DFT results

crystal, symmetry, functional, volume by the RPA [Å³ per atom]
spinel Y2MgS4, "Fd-3m, #227", the RPA on the volume (on r2SCAN's orbitals), 24.23
cubic MgZrF6, -, the RPA on the volume (on r2SCAN's orbitals), 15.86